Q: What does r²SCAN+rVV10 give for orthorhombic LaAlSiS5 [Pbca, no. 61]?
A: The D_calc is 3.30 g/cm3, the energy relative to the most stable decomposition products is 4 meV/atom and the cohesion energy is 5.02 eV atom⁻¹.

Task: estimate the r²SCAN+rVV10 result for Pb5Po2S3 [R-3m].
Answer: D_calc 8.51 g/cm3 and cohesion energy 3.42 eV atom⁻¹

Q: What does PBEsol give for tetragonal TiCrAl6 [P4/mmm, no. 123]?
A: The D_calc is 3.666 g/cm3, the mean NN distance is 2.676 Å, the lattice parameter a is 3.785 Å, the unit-cell parameter c is 8.276 Å and the mean Ti-site bond distance (CN = 12) is 2.794 Å.

Q: What does PBEsol give for monoclinic ordered Mg0.6Zn0.2Hg0.2S0.2Te0.8 [Cm, no. 8]?
A: The D_calc is 4.826 g/cm3, the mean NN distance is 2.642 Å, the lattice parameter a is 36.15 Å, the b-axis length is 4.405 Å, the unit-cell parameter c is 7.636 Å and the ∠(a, c) of the conventional cell is 93.95 °.